Simulation summary

Formula	Space group	Method	Result
tetragonal Sn4Au3Sr2Ge	No. 115	r2SCAN meta-GGA	strontium 4d density of states at the Fermi energy per eV per strontium atom 0.25; gold 5d density of states at the Fermi energy per eV per gold atom 0.091; tin 5s density of states at the Fermi energy per eV per tin atom 0.053; tin 5p density of states at the Fermi energy per eV per tin atom 0.40; germanium 4s density of states at the Fermi energy per eV per germanium atom 0.033; germanium 4p density of states at the Fermi energy per eV per germanium atom 0.21
MgRh14Ir	P4/mmm	r2SCAN meta-GGA	rhodium 4d density of states at the Fermi energy per eV per rhodium atom 1.08; iridium 5d density of states at the Fermi energy per eV per iridium atom 0.90
Sc5ZrIn6	Immm	r2SCAN meta-GGA	scandium 3d density of states at the Fermi energy per eV per scandium atom 0.80; zirconium 4d density of states at the Fermi energy per eV per zirconium atom 0.76; indium 5s density of states at the Fermi energy per eV per indium atom 0.029; indium 5p density of states at the Fermi energy per eV per indium atom 0.19
orthorhombic SnIn2Pd8	No. 71	r2SCAN meta-GGA	palladium 4d density of states at the Fermi energy per eV per palladium atom 0.22; indium 5s density of states at the Fermi energy per eV per indium atom 0.080; indium 5p density of states at the Fermi energy per eV per indium atom 0.33; tin 5s density of states at the Fermi energy per eV per tin atom 0.083; tin 5p density of states at the Fermi energy per eV per tin atom 0.32
rhombohedral NbZr3C4	No. 166	r2SCAN meta-GGA	zirconium 4d density of states at the Fermi energy per eV per zirconium atom 0.18; niobium 4d density of states at the Fermi energy per eV per niobium atom 0.67; carbon 2p density of states at the Fermi energy per eV per carbon atom 0.18
hexagonal Ga3Pd2Y	No. 191	r2SCAN meta-GGA	yttrium 4d density of states at the Fermi energy per eV per yttrium atom 0.49; palladium 4d density of states at the Fermi energy per eV per palladium atom 0.20; gallium 4s density of states at the Fermi energy per eV per gallium atom 0.024; gallium 4p density of states at the Fermi energy per eV per gallium atom 0.29
monoclinic PdBa5N	No. 15	r2SCAN meta-GGA	barium 5d density of states at the Fermi energy per eV per barium atom 0.52; palladium 4d density of states at the Fermi energy per eV per palladium atom 0.022; nitrogen 2p density of states at the Fermi energy per eV per nitrogen atom 0.13
orthorhombic ZnCu	No. 62	r2SCAN meta-GGA	copper 3d density of states at the Fermi energy per eV per copper atom 0.084; zinc 3d density of states at the Fermi energy per eV per zinc atom 0.009